- Ga2SbN2As in P3m1, #156: PET-MAD-S 1.6 (machine-learned potential) VRH shear modulus G 24.63 GPa, aggregate Young's modulus Y (VRH) 67.37 GPa, second-order elastic constant C11 122.9 GPa, second-order elastic constant C12 98.67 GPa, second-order elastic constant C13 46.91 GPa, second-order elastic constant C33 138.1 GPa
- MgPdAl3 in Pnma, #62: r2SCAN meta-GGA computed bandgap 0.00 eV
- Zr4CO in Pnc2, #30: r2SCAN meta-GGA maximum phonon energy 74 meV
- Ni2Ge (dinickel germanide) in P4/nmm, #129: r2SCAN meta-GGA main component V_zz of the EFG tensor at Ge -5.48 ×10²¹ V/m², Ge quadrupolar asymmetry parameter η_Q 0.00, Ge quadrupolar coupling magnitude 26.0 MHz, highest ν_NQR(Ge) 4.33 MHz